DFT results

tetragonal WRu3Ga2 (P4/mmm)
functional: PBEsol+DMFT
linear specific heat coefficient γ: 10.374 mJ/(mol K²)

trigonal Co7SnAl4 (P-3m1)
functional: PBEsol+DMFT
linear specific heat coefficient γ: 97.43 mJ/(mol K²)

orthorhombic Ti4N3O (Cmmm)
functional: PBEsol+DMFT
linear specific heat coefficient γ: 9.104 mJ/(mol K²)

Zn3CoN (P4/mmm)
functional: PBEsol+DMFT
linear specific heat coefficient γ: 8.710 mJ/(mol K²)

VMo2Se2Te4 (P3m1)
functional: PBEsol+DMFT
linear specific heat coefficient γ: 26.019 mJ/(mol K²)

Ta2Ir5Rh (Amm2)
functional: PBEsol+DMFT
linear specific heat coefficient γ: 6.912 mJ/(mol K²)

orthorhombic Ni5Al3 (Cmmm)
functional: PBEsol+DMFT
linear specific heat coefficient γ: 12.744 mJ/(mol K²)

tetragonal BaVNiP2 (I-4m2), under biaxial strain of +2% in the (001) plane
functional: PBEsol+DMFT
linear specific heat coefficient γ: 25.570 mJ/(mol K²)

cubic Ta2NbIr (Fm-3m)
functional: PBEsol+DMFT
linear specific heat coefficient γ: 3.952 mJ/(mol K²)

Ni4Zn3Al (I4/mmm)
functional: PBEsol+DMFT
linear specific heat coefficient γ: 7.880 mJ/(mol K²)

hexagonal niobium monoselenide (NbSe) (P-6m2), fixed NbS cell
functional: PBEsol+DMFT
linear specific heat coefficient γ: 3.298 mJ/(mol K²)

orthorhombic Co4CuNiAl2 (Cmmm)
functional: PBEsol+DMFT
linear specific heat coefficient γ: 78.360 mJ/(mol K²)